{"compound": "HgGePAs", "space_group": "I212121", "method": "PET-OMAD-S (machine-learned potential)", "cell volume V (Z = 4) [Å³]": 376.0, "volume per atom [Å³]": 23.50}
{"compound": "PtPdSe4", "space_group": "P21/c", "method": "rev-vdW-DF2", "cell volume V [Å³]": 267.2, "number of formula units Z": 2}
{"compound": "ThPt2Ge2", "space_group": "P4/nmm", "method": "r2SCAN", "cell volume V [Å³]": 190.5, "number of atoms in the cell": 10, "volume per atom [Å³]": 19.05}
{"compound": "ScVAsSe2", "space_group": "C2/m", "method": "r2SCAN+rVV10", "cell volume V [Å³]": 1670, "number of formula units Z": 16}
{"compound": "hexagonal magnesium diboride", "method": "r2SCAN", "cell volume V [Å³]": 28.65, "number of formula units Z": 1}
{"compound": "TaNbN2", "space_group": "P-6m2", "method": "WC", "cell volume V [Å³]": 42.99, "number of atoms in the cell": 4}
{"compound": "K3AuSeS", "space_group": "R3c", "method": "LDA", "cell volume V (hexagonal axes) [Å³]": 1101, "number of atoms in the cell": 36}
{"compound": "Ag3AuSe2", "space_group": "R-3c", "method": "r2SCAN", "cell volume V (hexagonal axes, Z = 6) [Å³]": 788.4}
{"compound": "AgAuF4", "space_group": "I4/mcm", "method": "r2SCAN+rVV10", "cell volume V [Å³]": 343.7, "number of formula units Z": 4, "volume per atom [Å³]": 14.32}
{"compound": "stannite copper cadmium germanium selenide", "space_group": "I-42m", "method": "r2SCAN", "cell volume V (16 atoms) [Å³]": 370.0}
{"compound": "Ti2PtSi2", "space_group": "P4/mbm", "method": "BLYP", "cell volume V (10 atoms) [Å³]": 155.7}
{"compound": "ScIrO4", "space_group": "P21/c", "method": "r2SCAN", "cell volume V (Z = 4) [Å³]": 268.1, "volume per atom [Å³]": 11.17}
{"compound": "BaBiBS4", "space_group": "C2/m", "method": "PBEsol", "cell volume V (Z = 4) [Å³]": 661.7}
{"compound": "Y2Mn2O7", "space_group": "Fd-3m", "method": "SevenNet-l3i5 (machine-learned potential)", "cell volume V (88 atoms) [Å³]": 1017, "volume per atom [Å³]": 11.55}
{"compound": "RbLiAuBr4", "space_group": "Pmmm", "method": "PBEsol", "cell volume V [Å³]": 213.3, "number of formula units Z": 1, "volume per atom [Å³]": 30.48}
{"compound": "TiRh2Ga2", "space_group": "P-3m1", "method": "r2SCAN", "cell volume V [Å³]": 79.30, "number of formula units Z": 1, "volume per atom [Å³]": 15.86}